Simulation summary

Within r2SCAN+rVV10, Ca$_8$AuSb$_5$ (I$\bar{4}$) is found to have a hole effective mass in the ab plane of 0.85 mₑ and a hole eff. mass (c direction) of 0.98 mₑ.